According to DFT-r2SCAN, Fe2VNb (P4/mmm) has a mean Bader atomic volume of niobium of 15.0 Å³, a mean Bader atomic volume of vanadium of 10.7 Å³ and a mean Bader atomic volume of iron of 14.5 Å³.
According to DFT-r2SCAN, TaGeSi (P3_212) has a mean Bader atomic volume of tantalum of 14.2 Å³, a mean Bader atomic volume of germanium of 16.0 Å³ and a mean Bader atomic volume of silicon of 15.4 Å³.
According to DFT-r2SCAN, CaIrAl (Pbcm) has a mean Bader atomic volume of calcium of 14.4 Å³, a mean Bader atomic volume of iridium of 36.8 Å³ and a mean Bader atomic volume of aluminum of 9.5 Å³.
At the DFT-r2SCAN level, Pd4Lu3 (R-3) shows a mean Bader atomic volume of lutetium of 14.3 Å³ and a mean Bader atomic volume of palladium of 23.0 Å³.
According to DFT-r2SCAN, AlIn2Mg (I-4m2) has a mean Bader atomic volume of magnesium of 7.3 Å³, a mean Bader atomic volume of indium of 28.5 Å³ and a mean Bader atomic volume of aluminum of 23.4 Å³.
According to DFT-r2SCAN, In7Sr11 (Fm-3m) has a mean Bader atomic volume of strontium of 27.2 Å³ and a mean Bader atomic volume of indium of 58.2 Å³.
At the DFT-r2SCAN level, In3Pd2La (P6/mmm) shows a mean Bader atomic volume of lanthanum of 24.4 Å³, a mean Bader atomic volume of palladium of 21.4 Å³ and a mean Bader atomic volume of indium of 21.9 Å³.
At the r2SCAN+rVV10 level, Ru2TeSe3 (Pm) shows a mean Bader atomic volume of ruthenium of 14.9 Å³, a mean Bader atomic volume of tellurium of 27.4 Å³ and a mean Bader atomic volume of selenium of 23.0 Å³.
According to DFT-r2SCAN, CrIr (Cmmm) has a mean Bader atomic volume of chromium of 9.1 Å³ and a mean Bader atomic volume of iridium of 17.8 Å³.
At the r2SCAN+rVV10 level, YSc2In3Se6 (C2/m) shows a mean Bader atomic volume of yttrium of 15.0 Å³, a mean Bader atomic volume of scandium of 11.0 Å³, a mean Bader atomic volume of indium of 27.3 Å³ and a mean Bader atomic volume of selenium of 32.2 Å³.
At the DFT-r2SCAN level, Cu4Mg3Ge4 (Immm) shows a mean Bader atomic volume of magnesium of 6.3 Å³, a mean Bader atomic volume of copper of 15.2 Å³ and a mean Bader atomic volume of germanium of 24.0 Å³.
According to DFT-r2SCAN, PtNiSr2 (Amm2) has a mean Bader atomic volume of strontium of 21.7 Å³, a mean Bader atomic volume of nickel of 26.9 Å³ and a mean Bader atomic volume of platinum of 36.4 Å³.